DFT results

We ran r2SCAN+SOC on AuSO4 in P-1 and found that its spin-splitting energy ΔE (VB) is 0.00 meV, its VB spin-splitting coefficient α is 0.00 eV Å, its energy separation of the spin-split conduction bands is 0.00 meV and its spin-splitting parameter α of the conduction band is 0.00 eV Å.
When monoclinic Li8Bi2PdO10 in C2/m is calculated with r2SCAN meta-GGA, the conduction-band effective mass is 0.99 m₀.
When Ti2Te5S in Pm is calculated with r2SCAN+D3(BJ), the D_calc is 6.159 g/cc, the ⟨dNN⟩ is 2.663 Å, the unit cell dimension a is 5.735 Å, the length of lattice vector b is 3.696 Å, the cell length c is 9.869 Å and the β angle of the conventional unit cell is 99.27 deg.
We ran r2SCAN+rVV10 on monoclinic ThSe3 in P21/m (600 K) and found that its frequency at 50% cumulative lattice thermal conductivity is 31 cm⁻¹ and its frequency at 90% cumulative lattice thermal conductivity is 87 cm⁻¹.
When monoclinic Mg5Ag2Ga12 in C2/m is calculated with r2SCAN meta-GGA, the Drude plasma energy ħΩ_p is 4.86 eV, the rms band velocity at the Fermi level is 7.40 ×10⁵ m/s, the ρ0 × λ is 16.3 ×10⁻¹⁶ Ω m², the lowest free-carrier plasma energy is 4.51 eV, the plasma frequency along the direction where it is highest is 5.11 eV and the ρλ product along the best axis is 15.0 ×10⁻¹⁶ Ω m².
We ran r2SCAN+SOC on electrons in the conduction band of orthorhombic YBiO3 in Pnma and found that its maximum PF/τ at 300 K is 18 ×10¹⁰ W/(m K² s), its maximum PF/τ at 600 K is 32 ×10¹⁰ W/(m K² s) and its maximum PF/τ at 900 K is 37 ×10¹⁰ W/(m K² s).
We ran PET-OMAD-S (machine-learned potential) on rhombohedral CdZn4S3Te2 in R3m (+1.5% equibiaxial strain in (11-20)) and found that its frequency of the lowest Γ-point optical mode (negative values denote imaginary frequencies) is 25.06 cm⁻¹.
When orthorhombic CoNiFe2 in Imm2 is calculated with DFT (PBEsol), the atomic volume is 11 Å³ per atom.